DFT results

| Compound | Space group | Functional | D(EF) [per eV per atom] |
|---|---|---|---|
| BaScZn10 | Pmmm | DFT (r2SCAN) | 0.33 |
| Ba2Pt4In3Sb | P-4m2 | DFT (r2SCAN) | 0.37 |
| Y2ZnIn2 | Amm2 | DFT (r2SCAN) | 0.62 |
| La3RhIrPdSn3 | P-6 | DFT (r2SCAN) | 0.56 |
| La4As3S | Cmmm | r2SCAN+rVV10 | 0.25 |
| Ca2Sc3Bi4 | P2_1/c | r2SCAN+rVV10 | 0.41 |
| NiMnTe6 | R-3 | DFT (r2SCAN) | 0.56 |
| Ti4Nb2Ge3C3 | C2/c | DFT (r2SCAN) | 0.41 |
| Sr5Al2Bi | I4/mcm | DFT (r2SCAN) | 0.41 |
| Ba3Au8 | Immm | DFT (r2SCAN) | 0.27 |
| HfTaCu2Si4 | P4mm | DFT (r2SCAN) | 0.15 |
| La3Nb2N6 | I4/mmm | DFT (r2SCAN) | 0.17 |
| Cr4CoIr3 | I4/mmm | DFT (r2SCAN) | 1.24 |
| Ni4Al | Imma | DFT (r2SCAN) | 0.62 |
| Sr2MgGa2 | C2/m | DFT (r2SCAN) | 0.73 |
| NiIrPt2 | Cmmm | DFT (r2SCAN) | 0.75 |